DFT results

compound  space group  functional  result
tetragonal SrPdF4  I4/mcm, tetragonal  r2SCAN meta-GGA  centre of the most intense infrared absorption band 477 cm^-1; absolute infrared intensity of the most intense band 389 km/mol; total intensity of the IR-active modes 1246 km/mol; highest polar LO phonon frequency 561 cm^-1
monoclinic AgCo(SeO3)2  P2_1/c, monoclinic  r2SCAN+U  ΔEf -0.88 eV atom⁻¹